Calculated properties

Ba2CN2BrI (Cm), P = 6 GPa / SOGGA / static dielectric constant 8
α-BiB3O6 (C2) / r2SCAN+rVV10 / static dielectric constant 9; vs observed: static permittivity = 12 (α, single crystal, 298 K, eps11 component, constant stress, impedance method)
TiMgSiO5 (Cc) / r2SCAN+D3(BJ) / static dielectric constant 49
K3H3BrCl2I3 (P1) / PBEsol / static dielectric constant 6
C12H10MnN2O6 (C2/c) / r2SCAN+rVV10 and HSE06 / static dielectric constant 4
Ga4Ba3O9 (P-1) / r2SCAN / static dielectric constant 10
Sn4AuK3 (Pmmn) / r2SCAN / static dielectric constant 16
Tl2MnSnTe4 (I-42m) / r2SCAN+rVV10 and PBEsol+U / static dielectric constant 31
SnO2 (Pnma) / PBEsol / static dielectric constant 10; vs observed: SnO2 (cassiterite, P42/mnm): static permittivity = 13 (natural mineral, dielectric-liquid separation method)
MnSnB2O6 (R-3) / r2SCAN+U and HSE06 / static dielectric constant 9
GaAl2As3 (R3) / r2SCAN / static dielectric constant 11
BiIn3S6 (P21/m) / r2SCAN and r2SCAN+rVV10 / static dielectric constant 43
V3InO8 (P1) / r2SCAN+U and HSE06 / static dielectric constant 15
RbHSeO4 (P1) / r2SCAN / static dielectric constant 6
IrGaSe3 (Pnma) / r2SCAN / static dielectric constant 10
TiInSr2S5 (Cmc2_1) / r2SCAN and HSE06 / static dielectric constant 15
VMgNaO4 (Cmcm) / PBEsol / static dielectric constant 13
Ga2ScN3 (Imm2) / PBEsol / static dielectric constant 12
Ga3FeLa4O12 (P-1) / r2SCAN+U and HSE06 / static dielectric constant 29
RbK2Cu3As2 (R-3m) / PBEsol (remark: doubtful) / static dielectric constant 12
RhSiTe3 (R-3) / r2SCAN and r2SCAN+rVV10 / static dielectric constant 16